At the r²SCAN level, Pt8Pd2Ru (space group C2/m) shows an incompressibility of 237 GPa. At the r²SCAN level, Y5Co2Au (space group I4/mcm) shows a number of 4d electrons per yttrium atom in filled states of 2.1, a centre of gravity of the occupied Y 4d states with respect to the Fermi energy of -1.65 eV, a number of 3d electrons per cobalt atom in filled states of 7.9, a centre of gravity of the occupied Co 3d states with respect to the Fermi energy of -1.93 eV, a number of 5d electrons per gold atom in filled states of 9.5 and a centre of gravity of the occupied Au 5d states with respect to the Fermi energy of -5.04 eV. At the r²SCAN level, GaIr5Sc6 (space group Immm) shows an incompressibility of 161 GPa. According to HISS, ScBaAs (space group P4/nmm) has a density of states within about 0.4 eV of the Fermi energy of 0.465 states/eV per atom. According to r²SCAN, Al4Au3MgLa2 (space group P-4m2) has a free-carrier plasma frequency of 4.60 eV, a Fermi-surface rms average of v_F of 6.07 ×10⁵ m/s, a resistivity–mean free path product (ρλ) of 14.8 ×10⁻¹⁶ Ω m², a lowest Drude plasma frequency of 3.62 eV, a max. plasma freq. of 5.01 eV and a ρ × λ (best axis) of 12.7 ×10⁻¹⁶ Ω m². At the r²SCAN level, PdNiCo6 (space group C2/m) shows a formation energy from the elements of 0.03 eV/atom. At the r²SCAN level, Ir6Co5Cr (space group Immm) shows a V_zz(Cr) of -1.72 ×10²¹ V/m², an EFG asymmetry parameter η at the Cr site of 0.28, a size of the Cr NMR quadrupolar coupling C_Q of 6.25 MHz and a maximum chromium nuclear quadrupole resonance (NQR) frequency of 3.16 MHz. At the r²SCAN level, Fe3Cr (space group Immm) shows a V_zz(Cr) of 0.95 ×10²¹ V/m², an EFG asymmetry parameter η at the Cr site of 0.28, a size of the Cr NMR quadrupolar coupling C_Q of 3.44 MHz and a maximum chromium nuclear quadrupole resonance (NQR) frequency of 1.74 MHz. According to r²SCAN, a N_O-Sr_Hf pair in m-HfO2 (remark: N_O–Sr_Hf(0) has rearranged away from the named sites; the host may rearrange around N_O–Sr_Hf(0)) has an ε(+2/0) − E_v of 1.08 eV and an ε(0/−1) − E_v of 1.49 eV. At the r2SCAN+U+rVV10 level, FeHgCl2 (space group C2/m) shows a m*_h,b of 0.41 mₑ and a m_h* along a of 0.63 mₑ. According to r²SCAN, La2MnNi3Ge4 (space group P-4m2) has a net magnetic moment μ of 0.00 Bohr magnetons per atom. At the r²SCAN level, β-TaON (space group P21/c) shows an electronic dielectric constant of 7.90, an ionic contribution to the dielectric constant of 17.3, an index of refraction of 2.81, a birefringence of 0.281, a reflectivity below the band gap of 0.226 and an electronic polarizability of 5.32 Å³ per formula unit. According to GGA-PBEsol, Si13C (space group I-4m2) has a density of states within about 0.4 eV of the Fermi energy of 0.070 states/eV per atom. At the r²SCAN level, RuLaPF (space group P4/nmm) shows a calculated band-gap energy of 0.00 eV. According to r²SCAN, NbHfC2 (space group P4/mmm) has an imaginary part of the dielectric constant due to interband transitions at 3 eV of 12 and an imaginary part of the dielectric constant due to interband transitions at 5 eV of 11. According to r²SCAN, Nb4Ge3 (space group I-43d) has a net magnetic moment μ of 0.00 Bohr magnetons per atom. According to r²SCAN, AlGaZnSe4 (space group I-4) (calculated at 600 K) has a phonon thermal conductivity along the a axis of 3.5 W m⁻¹ K⁻¹, a b-axis lattice thermal conductivity of 3.5 W m⁻¹ K⁻¹ and a c-axis lattice thermal conductivity of 5.0 W m⁻¹ K⁻¹. At the r²SCAN level, Zn23Y6C (space group Fm-3m) shows a 450 nm reflectance of 61 %, a 550 nm reflectance of 55 %, a 633 nm reflectance of 58 % and a 650 nm reflectance of 58 %. According to strained cells' levels (r2SCAN, without spin-orbit coupling), CdI2-type SnSe2 has a deformation potential E_def of the valence band of 2.8 eV. According to HSE06 + SOC, holes in Mg3CdS4 (space group P-43m) has a thermoelectric power at 900 K and a carrier density of 1e+18 cm⁻³ of 819 uV/K, a thermoelectric power at 900 K and a carrier density of 1e+19 cm⁻³ of 620 uV/K, a thermoelectric power at 900 K and a carrier density of 1e+20 cm⁻³ of 423 uV/K and a thermoelectric power at 900 K and a carrier density of 1e+21 cm⁻³ of 229 uV/K. According to vdW-DF2, InB7P6As2 (space group P3m1) (remark: doubtful: it includes the strain energy of another functional's geometry) has a formation energy from the elements of -0.21 eV/atom. According to r²SCAN, Mn4N3 (space group I4/mmm) has an average volume per atom of 10.1 Å³ per atom. According to r2SCAN + SOC, holes in Ca2BaO3 (space group P-3m1) has a thermoelectric power at 600 K and a carrier density of 1e+18 cm⁻³ of 779 uV/K, a thermoelectric power at 600 K and a carrier density of 1e+19 cm⁻³ of 581 uV/K, a thermoelectric power at 600 K and a carrier density of 1e+20 cm⁻³ of 387 uV/K and a thermoelectric power at 600 K and a carrier density of 1e+21 cm⁻³ of 216 uV/K. According to r²SCAN, GaRh2Y5 (space group I4/mcm) has a formation energy from the elements of -0.67 eV/atom.